LaNiBi (space group F-43m) by PET-OMat-S (machine-learned potential) -> ΔEf -0.67 eV per atom
Ca2Mg3Ag (space group P63/mmc) by r2SCAN+SOC -> mean density of states in a window of roughly ±0.4 eV centred on EF 0.584 states/eV per atom
NaPt2Se3 (space group R-3m) by DFT-HSE06 -> calculated minimum direct band gap 1.465 eV
MgAl6O10 (space group Cm) by DFT-r2SCAN -> energy above the hull (EAH) 38 meV/atom, atomisation energy per atom 6.29 eV per atom, ρ 3.63 g/cc
Mo3Ni2N (space group P4132) by DFT-r2SCAN -> reflectivity for light of wavelength 450 nm 63 %, reflectivity for light of wavelength 550 nm 63 %, reflectivity for light of wavelength 633 nm 64 %, reflectivity for light of wavelength 650 nm 64 %
NbW4Mo5 (space group P4/mmm) by DFT-r2SCAN -> shear modulus of elasticity 132 GPa, Young's modulus 342 GPa, negative ratio of transverse to axial strain 0.30, ρ 13.6 g/cc, incompressibility K 281 GPa, universal anisotropy index A^U 0.18
Hf3Co2Zn (space group P4/mmm) by r2SCAN+SOC -> Co orbital magnetic moment (spin quantization axis along c) 0.071 μ_B, Co orbital magnetic moment (spin quantization axis along a) 0.069 μ_B
F-43m AlP(110) on F-43m ZnTe(110) by r2SCAN+rVV10 -> ideal work of separation 0.42 J m-2, shortest interfacial contact distance 2.33 Å, interface dipole barrier 0.11 eV